DFT results

Within DFT (r2SCAN), KCuZrF7 [Cmcm, orthorhombic] is found to have a C11 of 76.3 GPa, a C12 of 23.8 GPa, a C13 of 28.6 GPa, a C22 of 168 GPa, a C23 of 41.0 GPa and a C33 of 127 GPa.
YAgMo2O8 [P-1, triclinic] was studied in DFT (r2SCAN) (remark: has imaginary modes), where its most negative phonon frequency equals -31 cm-1, its upper limit of the phonon spectrum equals 931 cm-1 and its highest LO phonon frequency at Γ equals 931 cm-1.